Calculated properties

When omega-phase titanium is calculated with PET-OMat-S (machine-learned potential), the unit cell volume (3 atoms) is 51.43 Å³.